DFT results

r²SCAN+rVV10 gives AgGeLi3 [P-6m2] a volume of the unit cell of 91.80 Å³ and a number of formula units Z of 1. PBEsol predicts that HRb3Te [Pm-3m] has a volume of the unit cell (5 atoms) of 169.8 Å³ and a volume per atom of 33.95 Å³.